| crystal | symmetry | case | functional | result |
|---|---|---|---|---|
| Ba2ZrTcO6 | Fm-3m | - | DFT-HSE06 | calculated energy gap 2.16 eV |
| Y7Pd2Te2 | Imm2 | - | DFT-r2SCAN | electric field gradient (EFG) Vzz at palladium nuclei 11.5 ×10²¹ V/m²; ηQ(Pd) 0.29; Pd NQCC (absolute value) 184 MHz; highest-frequency Pd NQR line 54.3 MHz |
| Na2PtIr2S6 | C2/m | - | DFT-r2SCAN | electron effective mass m* 0.88 m0 |
| tribarium tungstate | C2/m | H_O (3-fold site), 1 in 24 | DFT-HSE06 | calculated widest gap in the density of states around EF 4.080 eV; calculated energy gap between occupied and unoccupied states 0.000 eV |
| corundum-type Mg4Ta2O9 | P-3c1 | Mg vacancy, site 4d at 1/3 2/3 0.02 | DFT-HSE06 | (3+/2+) charge transition level above the VBM 0.76 eV; (3+/2+) charge transition level below the CBM 5.29 eV; (2+/+) charge transition level above the VBM 0.93 eV; (2+/+) charge transition level below the CBM 5.11 eV |
| ScMg2Ag | F-43m | - | DFT-r2SCAN | electronic DOS at the Fermi energy 0.52 per eV per atom |
| PtInGa2 | Cmcm | - | DFT-r2SCAN | minimum platinum–indium bond distance d_min 2.65 Å; nearest-neighbour Ga–Ga distance 2.66 Å |
| Ca2MoSeO8 | P2/c | 2 + 2 superlattice | DFT-PBEsol | orientationally averaged effective hole mass (harmonic average) 2.260 m0 |
| Ni3Sn4 | C2/m | - | DFT-r2SCAN | plasma frequency ωp 4.9 eV; vF,rms 0.66 ×10⁶ m/s; total DOS at the Fermi level (both spins) 0.38 per eV per atom; dimensionless electron–phonon coupling (EPC) strength λ 0.26; transport e-ph coupling strength (λtr) 0.27; phonon energy ħω where cumulative λtr(ω) reaches λtr/2 15 meV |
| SrNiSn3 | I4mm | - | PBEsol + spin-orbit coupling | SC transition temperature (mu star = 0.10) 0.00 K; SC transition temperature (mu star = 0.16) 0.00 K |
| Pb2AlNbO6 | Fm-3m | +1.2% shear strain between [001] and [110] | DFT-r2SCAN | lowest Γ-point phonon frequency excluding acoustic modes (imaginary reported as negative) -28.14 cm⁻¹; average high-frequency dielectric constant 6.129; polarization-averaged long-wavelength refractive index 2.476 |
| Ti2Zn5Si | Pbam | (100) surface, 10.9 Å film | DFT-PBEsol | density of states N(E) averaged over approximately EF ± 0.2 eV 0.622 states/eV per atom |
| Zr4Co3Cu | Pmm2 | - | DFT-r2SCAN | logarithmic derivative of the magnetic moment with respect to volume 3.57; bulk modulus B 126 GPa |
| PrMgPt | P-62m | (0001) surface, ending in Pr3Pt over Mg3Pt2 | DFT-r2SCAN | work function φ 2.96 eV |
| Cu2O3 | Fdd2 | - | DFT-r2SCAN | maximum TSM electromechanical coupling k² 0.6 %; maximum e31,f 0.34 C/m²; maximum thin-film energy harvesting figure of merit 1.0 GPa |
| calcium chloride hydroxide | P3m1 | - | r2SCAN+rVV10 | conduction-band density-of-states effective mass 0.43 m0; NC (300 K) 7.1e+18 cm⁻³; energy distance from the lowest conduction band to the next 1.35 eV; effective mass (holes) 1.9 m0; mh* (DOS) 3.9 m0; effective DOS Nv (T = 300 K) 1.9e+20 cm⁻³ |